First-principles data

formula, symmetry, functional, result
CaGdNi2Al4, "Amm2, No. 38", r2SCAN, minimum nickel–aluminum bond distance d_min 2.44 Å; minimum calcium–nickel bond distance d_min 2.81 Å; minimum gadolinium–nickel bond distance d_min 2.83 Å
Zr3MoAl8, "R3m, No. 160", r2SCAN, NN Al–Al separation 2.60 Å; minimum zirconium–aluminum bond distance d_min 3.00 Å; minimum molybdenum–aluminum bond distance d_min 3.04 Å
PbSe, "Cmcm, No. 63", r2SCAN+rVV10, minimum lead–selenium bond distance d_min 2.81 Å
La5Si2C2, Pbam, r2SCAN, NN C–C separation 1.38 Å; minimum lanthanum–carbon bond distance d_min 2.42 Å; minimum lanthanum–silicon bond distance d_min 3.11 Å
Li3LaCe2S6, C2/m, r2SCAN, minimum lithium–sulfur bond distance d_min 2.76 Å; minimum cerium–sulfur bond distance d_min 2.85 Å; minimum lanthanum–sulfur bond distance d_min 2.88 Å
Fe2CoRuSb8, P2/m, r2SCAN, minimum iron–antimony bond distance d_min 2.55 Å; minimum cobalt–antimony bond distance d_min 2.59 Å; minimum ruthenium–antimony bond distance d_min 2.64 Å
ScZr2Ir3, "P-3m1, No. 164", r2SCAN, minimum zirconium–iridium bond distance d_min 2.81 Å; minimum scandium–iridium bond distance d_min 2.83 Å
HoGa3, "P63/mmc, No. 194", r2SCAN, NN Ga–Ga separation 2.68 Å; minimum holmium–gallium bond distance d_min 2.92 Å
NbPdPt2, Pmmn, r2SCAN, minimum niobium–platinum bond distance d_min 2.76 Å; minimum niobium–palladium bond distance d_min 2.78 Å
ScHfCoRu, "P4mm, No. 99", r2SCAN, minimum hafnium–cobalt bond distance d_min 2.73 Å; minimum hafnium–ruthenium bond distance d_min 2.75 Å; minimum scandium–cobalt bond distance d_min 2.78 Å
Sc3Pd, "Cmcm, No. 63", r2SCAN, minimum scandium–palladium bond distance d_min 2.72 Å
NdUH2Br4, P-6m2, r2SCAN+rVV10, minimum neodymium–hydrogen bond distance d_min 2.29 Å; minimum uranium–hydrogen bond distance d_min 2.29 Å; minimum neodymium–bromine bond distance d_min 3.01 Å; minimum uranium–bromine bond distance d_min 3.02 Å